Simulation summary

According to r2SCAN, HfZr₂TiCu₂ (P4mm, tetragonal) has a wavelength (dip in reflectance) of 620 nm and a reflectance (dip in reflectance) of 56 %. According to r2SCAN, Ta₂ZrWC₂ (P3m1, trigonal) (in the Ta₂NbWC₂ lattice) has a calculated band gap of 0.0 eV.